First-principles data

r2SCAN+rVV10 run on cubic BaPtAs finished: bulk modulus K = 81 GPa